First-principles data

triclinic ZnC6H2O4N2·2H2O [P-1], O vacancy, site 2i at 0.44 0.29 0.13, in equilibrium with the phases into which the crystal would decompose
functional: r2SCAN+rVV10 with HSE06 band edges
remark: further charges may be stable
formation energy at the VBM for charge state +2: -2.76 eV
formation energy at the VBM for charge state 0: 1.45 eV

CuMg2AlSe4 [I-42m], V on Mg's site, in the growth that favours it most
functional: r2SCAN with HSE06 band edges
remark: further charges may be stable
formation energy at the VBM for charge state +3: 0.60 eV
formation energy at the VBM for charge state +2: 0.33 eV
formation energy at the VBM for charge state +1: -0.24 eV
formation energy at the VBM for charge state 0: 1.17 eV
formation energy at the VBM for charge state -1: 4.11 eV

triclinic YPSe3S [P-1], S self-interstitial, in the growth that favours it most
functional: r2SCAN+rVV10 with HSE06 band edges
remark: further charges may be stable
formation energy at the VBM for charge state +2: 0.49 eV
formation energy at the VBM for charge state +1: 0.73 eV
formation energy at the VBM for charge state 0: 0.86 eV
formation energy at the VBM for charge state -2: 5.83 eV

monoclinic Ga2O3, As at an interstitial site, in the growth that favours it most
functional: r2SCAN with HSE06 band edges
remark: further charges may be stable
formation energy at the VBM for charge state +5: -6.41 eV
formation energy at the VBM for charge state +1: 2.87 eV

rhombohedral Al2(CN2)3 [R-3c], Ti atom occupying an Al lattice site, in equilibrium with the phases into which the crystal would decompose
functional: r2SCAN with HSE06 band edges
formation energy at the VBM for charge state +1: -1.28 eV
formation energy at the VBM for charge state 0: 0.99 eV
formation energy at the VBM for charge state -1: 4.83 eV
formation energy at the VBM for charge state -2: 9.51 eV

triclinic ordered GeSe0.875S0.125 [P-1], Ge vacancy, site 2i at 0.33 0.73 0.63, in the growth that favours it most
functional: r2SCAN+rVV10 with HSE06 band edges
formation energy at the VBM for charge state 0: 1.56 eV
formation energy at the VBM for charge state -1: 1.60 eV
formation energy at the VBM for charge state -2: 1.78 eV

monoclinic SrSn(PO4)2 [C2/c], N atom occupying an O lattice site, site 8f at 0.16 0.46 0.4, in the growth that favours it most
functional: r2SCAN with HSE06 band edges
formation energy at the VBM for charge state +1: 2.30 eV
formation energy at the VBM for charge state 0: 2.80 eV
formation energy at the VBM for charge state -1: 5.53 eV

orthorhombic CdSiAsP [I2_12_12_1], As vacancy, in the growth that favours it most
functional: r2SCAN with HSE06 band edges
remark: further charges may be stable
formation energy at the VBM for charge state +3: 1.58 eV
formation energy at the VBM for charge state +2: 1.66 eV
formation energy at the VBM for charge state +1: 1.71 eV
formation energy at the VBM for charge state 0: 2.25 eV
formation energy at the VBM for charge state -1: 3.11 eV
formation energy at the VBM for charge state -2: 5.02 eV

orthorhombic SrTiO3 [Imma], La atom occupying a Sr lattice site, in the growth that favours it most
functional: r2SCAN with HSE06 band edges
remark: By its imaginary polar vibration the perfect crystal would distort at 0 K, and these numbers are for the undistorted form
formation energy at the VBM for charge state +1: -3.25 eV
formation energy at the VBM for charge state 0: 0.13 eV

monoclinic Ba2ZnSi2O7 [C2/c], K atom occupying a Ba lattice site, in the growth that favours it most
functional: r2SCAN with HSE06 band edges
remark: further charges may be stable
formation energy at the VBM for charge state 0: 1.60 eV
formation energy at the VBM for charge state -1: 2.85 eV

Be2SeS [I-42d], Be vacancy, in the growth that favours it most
functional: r2SCAN with HSE06 band edges
remark: further charges may be stable
formation energy at the VBM for charge state -1: 3.21 eV
formation energy at the VBM for charge state -2: 4.99 eV

rhombohedral MgS [R3m], Al atom occupying a Mg lattice site, site 3a at 0 0 0.22, in the growth that favours it most
functional: r2SCAN with HSE06 band edges
remark: further charges may be stable
formation energy at the VBM for charge state +1: -2.76 eV
formation energy at the VBM for charge state -1: 5.82 eV

alpha-NdB3O6, C atom occupying an O lattice site, site 8f at 0.1 0.31 0.99, in the growth that favours it most
functional: r2SCAN with HSE06 band edges
remark: further charges may be stable
formation energy at the VBM for charge state +4: -4.49 eV
formation energy at the VBM for charge state +3: -2.75 eV
formation energy at the VBM for charge state +2: -1.64 eV
formation energy at the VBM for charge state +1: 1.18 eV
formation energy at the VBM for charge state 0: 4.25 eV
formation energy at the VBM for charge state -1: 7.38 eV

rhombohedral BaMg(CO3)2 [R-3], Ba vacancy, in the growth that favours it most
functional: r2SCAN with HSE06 band edges
remark: further charges may be stable
formation energy at the VBM for charge state -1: 3.78 eV
formation energy at the VBM for charge state -2: 5.74 eV

monoclinic Cs2Ac2ZrSe6 [C2/m], Zr antisite on the Ac site, in the growth that favours it most
functional: r2SCAN+rVV10 with HSE06 band edges
remark: further charges may be stable
formation energy at the VBM for charge state +2: -1.36 eV
formation energy at the VBM for charge state +1: -1.64 eV
formation energy at the VBM for charge state 0: 0.56 eV
formation energy at the VBM for charge state -1: 3.30 eV

monoclinic Ge2P2S6 [Pc], H at an interstitial site, in the growth that favours it most
functional: r2SCAN+rVV10 with HSE06 band edges
formation energy at the VBM for charge state +1: 0.17 eV
formation energy at the VBM for charge state -1: 3.06 eV